Simulation summary

Task: estimate the r2SCAN result for BaMgZn2Al (I4mm).
Answer: CIELAB lightness 83, a* 6, b* (CIELAB color) 8 and CIE 1976 a,b chroma 10

Q: What does vdW-DF3-opt2 give for Ba4N2HBr (R-3m)?
A: The E_form is -1.05 eV atom⁻¹.

Q: What does r2SCAN+rVV10 give for CaBr2·6H2O (P321)?
A: The avg. on-site spring constant k of Ca is 117 N/m, the avg. on-site spring constant k of O is 564 N/m, the avg. on-site spring constant k of H is 268 N/m and the avg. on-site spring constant k of Br is 43 N/m.

Q: What does r2SCAN+SOC give for holes in Ca2Sb2O2Se3 (C2/m) (remark: The undoped crystal's own electrons and holes change the coefficient by 10 μV/K or more up to 10¹⁸ per cm³ at 600 K and up to 10¹⁹ at 900 K, and the second set's often at heavier doping and lower temperature too. Those values hang on the gap, and on giving electrons and holes the same relaxation time. r2SCAN usually makes a gap too narrow. HSE06 gives these bands a gap of 0.63 eV)?
A: The max. power factor/τ (Seebeck magnitude ≥ 100 μV/K, T = 300 K) is 3.6 ×10¹⁰ W/(m K² s), the max. power factor/τ (Seebeck magnitude ≥ 100 μV/K, T = 600 K) is 14 ×10¹⁰ W/(m K² s) and the max. power factor/τ (Seebeck magnitude ≥ 100 μV/K, T = 900 K) is 37 ×10¹⁰ W/(m K² s).